BaSr3Zr4O12 (Pm); GW (G₀W₀@r2SCAN); quasiparticle weight at valence top 0.76; quasiparticle weight at conduction bottom 0.82; theoretical band gap with spin-orbit coupling 5.70 eV
Y₂CuO₄ (Cmce); GW (G₀W₀@r2SCAN); quasiparticle weight at valence top 0.68; quasiparticle weight at conduction bottom 0.65
MoOF₃ (Cm); GW (G₀W₀@r2SCAN); quasiparticle weight at valence top 0.67; quasiparticle weight at conduction bottom 0.67